{"compound": "FeNi2Al4", "space_group": "R-3m", "method": "r²SCAN", "plasma energy ħω_p [eV]": 3.14, "root mean square (RMS) electron velocity on the Fermi surface [×10⁵ m/s]": 4.52, "electrical resistivity times electron MFP [×10⁻¹⁶ Ω m²]": 23.2, "minimum plasma frequency [eV]": 2.32, "maximum plasma frequency [eV]": 3.48, "resistivity scaling figure of merit ρλ for the best axis [×10⁻¹⁶ Ω m²]": 19.2}
{"compound": "Mg2MnGa3", "space_group": "Cmcm, #63", "method": "r²SCAN", "plasma energy ħω_p [eV]": 3.71, "root mean square (RMS) electron velocity on the Fermi surface [×10⁵ m/s]": 5.21, "electrical resistivity times electron MFP [×10⁻¹⁶ Ω m²]": 20.3, "minimum plasma frequency [eV]": 2.63, "maximum plasma frequency [eV]": 4.44, "resistivity scaling figure of merit ρλ for the best axis [×10⁻¹⁶ Ω m²]": 14.9}
{"compound": "Au3GaSn2", "space_group": "I4/mmm", "method": "r²SCAN", "plasma energy ħω_p [eV]": 9.05, "root mean square (RMS) electron velocity on the Fermi surface [×10⁵ m/s]": 13.2, "electrical resistivity times electron MFP [×10⁻¹⁶ Ω m²]": 8.32, "minimum plasma frequency [eV]": 8.85, "maximum plasma frequency [eV]": 9.44, "resistivity scaling figure of merit ρλ for the best axis [×10⁻¹⁶ Ω m²]": 7.80}
{"compound": "Zr6CoPd2", "space_group": "P-62m, #189", "method": "r²SCAN", "plasma energy ħω_p [eV]": 2.94, "root mean square (RMS) electron velocity on the Fermi surface [×10⁵ m/s]": 2.92, "electrical resistivity times electron MFP [×10⁻¹⁶ Ω m²]": 17.8, "minimum plasma frequency [eV]": 2.17, "maximum plasma frequency [eV]": 4.08, "resistivity scaling figure of merit ρλ for the best axis [×10⁻¹⁶ Ω m²]": 9.63}
{"compound": "La3MgFe8", "space_group": "R3m", "method": "r²SCAN", "plasma energy ħω_p [eV]": 2.10, "root mean square (RMS) electron velocity on the Fermi surface [×10⁵ m/s]": 1.97, "electrical resistivity times electron MFP [×10⁻¹⁶ Ω m²]": 26.4, "minimum plasma frequency [eV]": 1.82, "maximum plasma frequency [eV]": 2.23, "resistivity scaling figure of merit ρλ for the best axis [×10⁻¹⁶ Ω m²]": 23.6}
{"compound": "TaNi6Zn5", "space_group": "Cmmm", "method": "r²SCAN", "plasma energy ħω_p [eV]": 3.54, "root mean square (RMS) electron velocity on the Fermi surface [×10⁵ m/s]": 3.93, "electrical resistivity times electron MFP [×10⁻¹⁶ Ω m²]": 17.1, "minimum plasma frequency [eV]": 1.97, "maximum plasma frequency [eV]": 4.52, "resistivity scaling figure of merit ρλ for the best axis [×10⁻¹⁶ Ω m²]": 10.6}
{"compound": "ScNb5", "space_group": "Cmmm, #65", "method": "r²SCAN", "plasma energy ħω_p [eV]": 5.02, "root mean square (RMS) electron velocity on the Fermi surface [×10⁵ m/s]": 3.56, "electrical resistivity times electron MFP [×10⁻¹⁶ Ω m²]": 7.59, "minimum plasma frequency [eV]": 3.94, "maximum plasma frequency [eV]": 5.60, "resistivity scaling figure of merit ρλ for the best axis [×10⁻¹⁶ Ω m²]": 6.29}
{"compound": "Pd2AgGa8", "space_group": "C2/m, #12", "method": "r²SCAN", "plasma energy ħω_p [eV]": 5.13, "root mean square (RMS) electron velocity on the Fermi surface [×10⁵ m/s]": 8.41, "electrical resistivity times electron MFP [×10⁻¹⁶ Ω m²]": 16.7, "minimum plasma frequency [eV]": 4.47, "maximum plasma frequency [eV]": 5.72, "resistivity scaling figure of merit ρλ for the best axis [×10⁻¹⁶ Ω m²]": 13.9}
{"compound": "Y5Ga2Bi2", "space_group": "Cmce, #64", "method": "r2SCAN+rVV10", "plasma energy ħω_p [eV]": 1.06, "root mean square (RMS) electron velocity on the Fermi surface [×10⁵ m/s]": 2.07, "electrical resistivity times electron MFP [×10⁻¹⁶ Ω m²]": 99.9, "minimum plasma frequency [eV]": 0.63, "maximum plasma frequency [eV]": 1.27, "resistivity scaling figure of merit ρλ for the best axis [×10⁻¹⁶ Ω m²]": 70.8}
{"compound": "TiFeNi14", "space_group": "P4/mmm, #123", "method": "r²SCAN", "plasma energy ħω_p [eV]": 3.75, "root mean square (RMS) electron velocity on the Fermi surface [×10⁵ m/s]": 2.28, "electrical resistivity times electron MFP [×10⁻¹⁶ Ω m²]": 11.0, "minimum plasma frequency [eV]": 3.10, "maximum plasma frequency [eV]": 4.04, "resistivity scaling figure of merit ρλ for the best axis [×10⁻¹⁶ Ω m²]": 10.1}
{"compound": "FeRhPd2Pt2", "space_group": "Pmc21, #26", "method": "r²SCAN", "plasma energy ħω_p [eV]": 4.31, "root mean square (RMS) electron velocity on the Fermi surface [×10⁵ m/s]": 3.58, "electrical resistivity times electron MFP [×10⁻¹⁶ Ω m²]": 11.3, "minimum plasma frequency [eV]": 3.82, "maximum plasma frequency [eV]": 4.78, "resistivity scaling figure of merit ρλ for the best axis [×10⁻¹⁶ Ω m²]": 9.13}
{"compound": "IrVO5", "space_group": "C2/c, #15", "method": "r²SCAN", "plasma energy ħω_p [eV]": 0.61, "root mean square (RMS) electron velocity on the Fermi surface [×10⁵ m/s]": 1.69, "electrical resistivity times electron MFP [×10⁻¹⁶ Ω m²]": 272, "minimum plasma frequency [eV]": 0.26, "maximum plasma frequency [eV]": 1.00, "resistivity scaling figure of merit ρλ for the best axis [×10⁻¹⁶ Ω m²]": 117}
{"compound": "Ni2Au", "space_group": "Fd-3m", "method": "r²SCAN", "plasma energy ħω_p [eV]": 5.53, "root mean square (RMS) electron velocity on the Fermi surface [×10⁵ m/s]": 4.26, "electrical resistivity times electron MFP [×10⁻¹⁶ Ω m²]": 8.05, "spin polarisation of the current [%]": 21}
{"compound": "Ta2Ni3Rh3", "space_group": "Pmmm, #47", "method": "r²SCAN", "plasma energy ħω_p [eV]": 3.26, "root mean square (RMS) electron velocity on the Fermi surface [×10⁵ m/s]": 3.36, "electrical resistivity times electron MFP [×10⁻¹⁶ Ω m²]": 19.2, "minimum plasma frequency [eV]": 2.79, "maximum plasma frequency [eV]": 3.63, "resistivity scaling figure of merit ρλ for the best axis [×10⁻¹⁶ Ω m²]": 14.0}
{"compound": "Ca5In2Bi6", "space_group": "Pbam, #55", "method": "r2SCAN+rVV10", "plasma energy ħω_p [eV]": 1.72, "root mean square (RMS) electron velocity on the Fermi surface [×10⁵ m/s]": 4.51, "electrical resistivity times electron MFP [×10⁻¹⁶ Ω m²]": 79.1, "minimum plasma frequency [eV]": 1.05, "maximum plasma frequency [eV]": 2.08, "resistivity scaling figure of merit ρλ for the best axis [×10⁻¹⁶ Ω m²]": 61.3}
{"compound": "VRh4Zn3", "space_group": "R-3m, #166", "method": "r²SCAN", "plasma energy ħω_p [eV]": 3.13, "root mean square (RMS) electron velocity on the Fermi surface [×10⁵ m/s]": 3.49, "electrical resistivity times electron MFP [×10⁻¹⁶ Ω m²]": 18.4, "minimum plasma frequency [eV]": 2.57, "maximum plasma frequency [eV]": 3.38, "resistivity scaling figure of merit ρλ for the best axis [×10⁻¹⁶ Ω m²]": 15.9}
{"compound": "Au2SnP2", "space_group": "Cmcm, #63", "method": "r²SCAN", "plasma energy ħω_p [eV]": 5.13, "root mean square (RMS) electron velocity on the Fermi surface [×10⁵ m/s]": 7.85, "electrical resistivity times electron MFP [×10⁻¹⁶ Ω m²]": 15.8, "minimum plasma frequency [eV]": 5.04, "maximum plasma frequency [eV]": 5.26, "resistivity scaling figure of merit ρλ for the best axis [×10⁻¹⁶ Ω m²]": 13.9}
{"compound": "Y3AuSn3", "space_group": "C2/m, #12", "method": "r²SCAN", "plasma energy ħω_p [eV]": 2.05, "root mean square (RMS) electron velocity on the Fermi surface [×10⁵ m/s]": 3.23, "electrical resistivity times electron MFP [×10⁻¹⁶ Ω m²]": 40.7, "minimum plasma frequency [eV]": 1.73, "maximum plasma frequency [eV]": 2.44, "resistivity scaling figure of merit ρλ for the best axis [×10⁻¹⁶ Ω m²]": 26.3}
{"compound": "SrPd4P2", "space_group": "Cmmm, #65", "method": "r²SCAN", "plasma energy ħω_p [eV]": 3.92, "root mean square (RMS) electron velocity on the Fermi surface [×10⁵ m/s]": 4.72, "electrical resistivity times electron MFP [×10⁻¹⁶ Ω m²]": 16.9, "minimum plasma frequency [eV]": 3.73, "maximum plasma frequency [eV]": 4.02, "resistivity scaling figure of merit ρλ for the best axis [×10⁻¹⁶ Ω m²]": 15.8}
{"compound": "Sc5Au", "space_group": "C2/m, #12", "method": "r²SCAN", "plasma energy ħω_p [eV]": 2.58, "root mean square (RMS) electron velocity on the Fermi surface [×10⁵ m/s]": 2.62, "electrical resistivity times electron MFP [×10⁻¹⁶ Ω m²]": 21.9, "minimum plasma frequency [eV]": 1.83, "maximum plasma frequency [eV]": 3.21, "resistivity scaling figure of merit ρλ for the best axis [×10⁻¹⁶ Ω m²]": 14.9}
{"compound": "BaCa2Mg9", "space_group": "R-3m, #166", "method": "r²SCAN", "plasma energy ħω_p [eV]": 3.80, "root mean square (RMS) electron velocity on the Fermi surface [×10⁵ m/s]": 4.87, "electrical resistivity times electron MFP [×10⁻¹⁶ Ω m²]": 18.7, "minimum plasma frequency [eV]": 3.74, "maximum plasma frequency [eV]": 3.92, "resistivity scaling figure of merit ρλ for the best axis [×10⁻¹⁶ Ω m²]": 18.3}
{"compound": "Zr10RhSnSb4", "space_group": "I422, #97", "method": "r²SCAN", "plasma energy ħω_p [eV]": 2.18, "root mean square (RMS) electron velocity on the Fermi surface [×10⁵ m/s]": 2.36, "electrical resistivity times electron MFP [×10⁻¹⁶ Ω m²]": 26.8, "minimum plasma frequency [eV]": 1.58, "maximum plasma frequency [eV]": 3.05, "resistivity scaling figure of merit ρλ for the best axis [×10⁻¹⁶ Ω m²]": 15.0}
{"compound": "Sn2Se2S", "space_group": "Cmc21", "method": "r2SCAN+rVV10", "plasma energy ħω_p [eV]": 3.97, "root mean square (RMS) electron velocity on the Fermi surface [×10⁵ m/s]": 5.81, "electrical resistivity times electron MFP [×10⁻¹⁶ Ω m²]": 19.8, "minimum plasma frequency [eV]": 2.67, "maximum plasma frequency [eV]": 5.70, "resistivity scaling figure of merit ρλ for the best axis [×10⁻¹⁶ Ω m²]": 10.7}
{"compound": "Zr3PdPt2InAl2", "space_group": "Amm2, #38", "method": "r²SCAN", "plasma energy ħω_p [eV]": 2.97, "root mean square (RMS) electron velocity on the Fermi surface [×10⁵ m/s]": 4.99, "electrical resistivity times electron MFP [×10⁻¹⁶ Ω m²]": 28.3, "minimum plasma frequency [eV]": 0.88, "maximum plasma frequency [eV]": 4.98, "resistivity scaling figure of merit ρλ for the best axis [×10⁻¹⁶ Ω m²]": 10.1}
{"compound": "Rb4MnS4", "space_group": "P42/nmc", "method": "r2SCAN+rVV10", "plasma energy ħω_p [eV]": 0.26, "root mean square (RMS) electron velocity on the Fermi surface [×10⁵ m/s]": 0.96, "electrical resistivity times electron MFP [×10⁻¹⁶ Ω m²]": 754, "minimum plasma frequency [eV]": 0.13, "maximum plasma frequency [eV]": 0.30, "resistivity scaling figure of merit ρλ for the best axis [×10⁻¹⁶ Ω m²]": 565}
{"compound": "YFe3", "space_group": "P63/mmc, #194", "method": "r²SCAN", "plasma energy ħω_p [eV]": 2.68, "root mean square (RMS) electron velocity on the Fermi surface [×10⁵ m/s]": 2.99, "electrical resistivity times electron MFP [×10⁻¹⁶ Ω m²]": 27.1, "minimum plasma frequency [eV]": 2.39, "maximum plasma frequency [eV]": 2.81, "resistivity scaling figure of merit ρλ for the best axis [×10⁻¹⁶ Ω m²]": 26.5}
{"compound": "half-Heusler MgPtSb", "method": "r²SCAN", "plasma energy ħω_p [eV]": 6.35, "root mean square (RMS) electron velocity on the Fermi surface [×10⁵ m/s]": 8.94, "electrical resistivity times electron MFP [×10⁻¹⁶ Ω m²]": 11.4}
{"compound": "CaAu2AlSi", "space_group": "I-4m2, #119", "method": "r²SCAN", "plasma energy ħω_p [eV]": 5.85, "root mean square (RMS) electron velocity on the Fermi surface [×10⁵ m/s]": 8.36, "electrical resistivity times electron MFP [×10⁻¹⁶ Ω m²]": 12.5, "minimum plasma frequency [eV]": 5.27, "maximum plasma frequency [eV]": 6.11, "resistivity scaling figure of merit ρλ for the best axis [×10⁻¹⁶ Ω m²]": 11.3}
{"compound": "Mg2Pd9Bi", "space_group": "P4/mmm, #123", "method": "r²SCAN", "plasma energy ħω_p [eV]": 3.89, "root mean square (RMS) electron velocity on the Fermi surface [×10⁵ m/s]": 3.32, "electrical resistivity times electron MFP [×10⁻¹⁶ Ω m²]": 13.6, "minimum plasma frequency [eV]": 3.82, "maximum plasma frequency [eV]": 3.92, "resistivity scaling figure of merit ρλ for the best axis [×10⁻¹⁶ Ω m²]": 12.7}
{"compound": "Zr2FeH5", "space_group": "P4/ncc, #130", "method": "r²SCAN", "plasma energy ħω_p [eV]": 2.35, "root mean square (RMS) electron velocity on the Fermi surface [×10⁵ m/s]": 3.01, "electrical resistivity times electron MFP [×10⁻¹⁶ Ω m²]": 28.4, "minimum plasma frequency [eV]": 2.28, "maximum plasma frequency [eV]": 2.38, "resistivity scaling figure of merit ρλ for the best axis [×10⁻¹⁶ Ω m²]": 28.0}
{"compound": "Ba2AuSi3", "space_group": "Fmmm, #69", "method": "r²SCAN", "plasma energy ħω_p [eV]": 1.19, "root mean square (RMS) electron velocity on the Fermi surface [×10⁵ m/s]": 3.10, "electrical resistivity times electron MFP [×10⁻¹⁶ Ω m²]": 114, "minimum plasma frequency [eV]": 0.95, "maximum plasma frequency [eV]": 1.44, "resistivity scaling figure of merit ρλ for the best axis [×10⁻¹⁶ Ω m²]": 86.9}
{"compound": "Y2Mg3In", "space_group": "Fmmm, #69", "method": "r²SCAN", "plasma energy ħω_p [eV]": 3.55, "root mean square (RMS) electron velocity on the Fermi surface [×10⁵ m/s]": 4.31, "electrical resistivity times electron MFP [×10⁻¹⁶ Ω m²]": 18.0, "minimum plasma frequency [eV]": 2.62, "maximum plasma frequency [eV]": 4.66, "resistivity scaling figure of merit ρλ for the best axis [×10⁻¹⁶ Ω m²]": 11.1}